First-principles data

According to SevenNet-l3i5 (machine-learned potential), TaRhCu4 (F-43m) has a wavenumber of the lowest-lying optical phonon at the Brillouin zone centre (negative if imaginary) of 80.19 1/cm.

At the r2SCAN level, Sr3LaPt2 (C2/m, monoclinic) shows a dNN(La–Pt) of 2.88 Å and a dNN(Sr–Pt) of 3.10 Å.

According to HSE06, a Zn atom occupying a Cu lattice site in Cu2O (Pn-3m, cubic) has a zero-phonon line for hole capture in charge state 0 of 1.35 eV, a reorganization energy for hole capture by the q = 0 defect of 0.29 eV, a mean energy of the phonons coupled to hole capture by a centre of charge 0 of 43 meV, a classical barrier ΔEb for non-radiative hole capture in the 0 charge state of 0.98 eV, a free-to-bound emission peak (radiative hole capture, initial q = 0) of 1.06 eV and an emission FWHM at 300 K for hole capture in charge state 0 of 0.32 eV.

At the r²SCAN+rVV10 level, NiAuTe (C2/m, monoclinic) shows a net magnetization of 0.00 μ_B/atom.